Computed values

Task: estimate the optB88-vdW result for Heusler HfCu2Al (Fm-3m).
Answer: average DOS within approximately ±0.2 eV of the Fermi level 0.304 states/eV per atom and mean Fermi speed 7.697 10⁵ m/s

Q: What does r2SCAN give for MgZn2-type Na2Ba?
A: The enthalpy of formation is -0.02 eV atom⁻¹.

Task: estimate the r2SCAN+D3(BJ) result for Mg5HgO6 (C2/m).
Answer: density 5.745 g/cm3, ⟨d_NN⟩ 2.094 Å, cell length a 15.91 Å, lattice constant b 3.034 Å, c 5.296 Å and cell angle beta (conventional cell) 109.0 degrees

Task: estimate the r2SCAN+rVV10 result for Zn2AsAt (I-42d).
Answer: shortest Zn–As bond length 2.37 Å and shortest Zn–At bond length 2.95 Å